{"compound": "Ba6Te3SCl2", "space_group": "No. 12", "method": "r2SCAN+rVV10", "energy above hull [meV/atom]": 31, "cohesive energy [eV/atom]": 4.41, "states at Fermi level [per eV per atom]": 0.37, "unenhanced Sommerfeld coefficient [mJ/(mol K²)]": 10.6, "density [g/cm³]": 4.89, "formation energy with spin-orbit coupling [eV/atom]": -2.192}
{"compound": "Y4N3S", "space_group": "R-3m", "method": "r²SCAN", "energy above hull [meV/atom]": 1, "cohesive energy [eV/atom]": 6.26, "states at Fermi level [per eV per atom]": 0.17, "unenhanced Sommerfeld coefficient [mJ/(mol K²)]": 3.20, "density [g/cm³]": 5.52}
{"compound": "YAgZn4", "space_group": "No. 216", "method": "r²SCAN", "energy above hull [meV/atom]": 112, "cohesive energy [eV/atom]": 2.35, "states at Fermi level [per eV per atom]": 0.50, "unenhanced Sommerfeld coefficient [mJ/(mol K²)]": 7.02, "density [g/cm³]": 7.42}
{"compound": "CoNi9Ga2", "space_group": "No. 123", "method": "r²SCAN", "energy above hull [meV/atom]": 5, "cohesive energy [eV/atom]": 4.54, "states at Fermi level [per eV per atom]": 0.61, "unenhanced Sommerfeld coefficient [mJ/(mol K²)]": 17.2, "density [g/cm³]": 9.20}
{"compound": "Ba3CaPt", "space_group": "P41", "method": "r²SCAN", "energy above hull [meV/atom]": 61, "cohesive energy [eV/atom]": 3.20, "states at Fermi level [per eV per atom]": 0.77, "unenhanced Sommerfeld coefficient [mJ/(mol K²)]": 9.05, "density [g/cm³]": 4.20, "formation energy with spin-orbit coupling [eV/atom]": -0.397}
{"compound": "LaPtSnH2", "space_group": "No. 194", "method": "r²SCAN", "energy above hull [meV/atom]": 0.0, "cohesive energy [eV/atom]": 4.34, "states at Fermi level [per eV per atom]": 0.24, "unenhanced Sommerfeld coefficient [mJ/(mol K²)]": 2.80, "density [g/cm³]": 9.40, "formation energy with spin-orbit coupling [eV/atom]": -0.830}
{"compound": "YIrGa6", "space_group": "No. 123", "method": "r²SCAN", "energy above hull [meV/atom]": 60, "cohesive energy [eV/atom]": 4.01, "states at Fermi level [per eV per atom]": 0.30, "unenhanced Sommerfeld coefficient [mJ/(mol K²)]": 5.60, "density [g/cm³]": 7.98, "formation energy with spin-orbit coupling [eV/atom]": -0.472}
{"compound": "Zr3Ti2", "space_group": "No. 15", "method": "r²SCAN", "energy above hull [meV/atom]": 56, "cohesive energy [eV/atom]": 5.23, "states at Fermi level [per eV per atom]": 0.85, "unenhanced Sommerfeld coefficient [mJ/(mol K²)]": 10.00, "density [g/cm³]": 5.83}